DFT results

formula, symmetry, system, functional, remark, result
BiScLu2O6, R3, -, MACE-MPA-0+D3(BJ) (machine-learned potential), -, volume per atom 13.7 Å^3/atom
CrCu3Li4O8, R-3m, -, DFT (r2SCAN), -, spin-wave velocity along the fastest direction 15 km s⁻¹; lowest magnon velocity 8.6 km s⁻¹
GaLaSrO4, I4mm, "strontium-site vacancy (V_Sr), under the most favorable growth conditions for the defect", r²SCAN with HSE06 band edges, further charges may be stable, ΔHf (EF = E_VBM + Eg/2) 1.42 eV
NiPS3, C2/m, -, r²SCAN+rVV10, -, elastic constant C11 156 GPa; elastic constant C12 38.6 GPa; elastic constant C13 7.0 GPa; elastic constant C22 156 GPa; elastic constant C23 7.5 GPa; elastic constant C33 37.7 GPa
In3Gd2Ce, P4/mmm, -, DFT (PBEsol), -, polycrystalline transverse sound velocity 1.887 km s⁻¹; Debye temperature derived from elastic moduli 211.8 K
In2HgEr, P4/mmm, -, r²SCAN+rVV10, -, formation energy from the elements -0.50 eV per atom
RhAcF7, P21, -, hybrid DFT (HSE06), -, largest sphere-integrated Rh moment magnitude 0.61 μB
Sc12NbC7, R-3, -, DFT (r2SCAN), -, C_abs/V of a small sphere in water (400–700 nm) 20 μm²/μm³; C_abs/V of a small sphere in water (700–1350 nm) 6.8 μm²/μm³